h-BN in P63/mmc, Be on B's site next to a vacancy of B | r2SCAN meta-GGA (remark: Be_B–v_B can rearrange into a lower defect) | (-/2-) thermodynamic transition level above the valence band edge 2.67 eV
Sn2Ge2S3Se in Cm | DFT (PBEsol) | lowest zone-centre optic mode frequency (negative when imaginary) 55.24 cm^-1
CaZn₂As₂ in P-3m1, #164 | r2SCAN meta-GGA | effective mass of conduction electrons within the a–b plane 0.13 m₀ | me* along c 3.7 m₀
TaAgNi2 in I4/mmm | DFT (PBEsol) | bulk modulus 213 GPa
Nb10O23 in C2/m, (110) surface | r2SCAN meta-GGA | surface formation energy 0.89 J/m^2
SrPtCuGa₂ in P4/nmm, #129, (001) biaxial strain, ε = +1.5% | r²SCAN+D3(BJ)-ATM (remark: doubtful) | DOS within ~0.2 eV of EF 0.449 states/eV per atom
CuAu₃ in Pm-3m, #221 | r2SCAN meta-GGA | density 16.85 g/cm^3 | ΔE vs. competing phases 13 meV/atom | cohesive energy 3.56 eV/atom | Fermi-level density of states 0.27 per eV per atom
UCoAs₂ in P4/nmm, #129 | r2SCAN meta-GGA | interband part of Im ε(ω) at a photon energy of 0.5 eV 34 | interband part of Im ε(ω) at a photon energy of 0.75 eV 27 | interband part of Im ε(ω) at a photon energy of 1 eV 22 | interband part of Im ε(ω) at a photon energy of 1.25 eV 22 | interband part of Im ε(ω) at a photon energy of 1.5 eV 28 | interband part of Im ε(ω) at a photon energy of 2 eV 19